DFT results

Compound & Symmetry & Theory & Result \\
\hline
WMo2N3 & C2/m & GGA-PBEsol & conventional cell volume 236.6 Å³; number of formula units Z 4; volume per atom 9.858 Å³ \\
MnCr$_6$Hf$_4$VO$_{32}$ & No. 8 & r2SCAN+rVV10 & conventional cell volume (Z = 2) 1183 Å³; volume per atom 13.44 Å³ \\
monoclinic CdSiO$_3$ & - & vdW-DF2 & conventional cell volume 820.2 Å³; number of formula units Z 12 \\
Ti$_2$PtNiAl$_2$ & No. 187 & r2SCAN+rVV10 & conventional cell volume 86.75 Å³; number of formula units Z 1; volume per atom 14.46 Å³ \\
SrNi$_2$As$_2$ & No. 139 & PET-OMAD-S (machine-learned potential) & conventional cell volume 171.9 Å³; number of formula units Z 2 \\
V$_5$Mo & No. 164 & OFR2 & conventional cell volume 80.79 Å³; number of formula units Z 1; volume per atom 13.46 Å³ \\
CsCl-type LaZn & Pm-3m & PET-OMat-S (machine-learned potential) & conventional cell volume 53.12 Å³; number of atoms in the cell 2 \\
TaZrCN & No. 160 & PET-OMat-S (machine-learned potential) & conventional cell volume (hexagonal axes, 12 atoms) 141.0 Å³ \\
Mg$_5$Ga & No. 155 & GGA-PBEsol & conventional cell volume (hexagonal axes, 18 atoms) 379.6 Å³ \\
Rh$_6$SnPb & No. 8 & PET-OMAD-S (machine-learned potential) & conventional cell volume 727.1 Å³; number of formula units Z 6 \\
Cs4KCuO2S & P4/mmm & r²SCAN & conventional cell volume (9 atoms) 302.4 Å³; volume per atom 33.60 Å³ \\
Ta2Au2Ge & P4/m & r²SCAN & conventional cell volume 1386 Å³; number of atoms in the cell 80 \\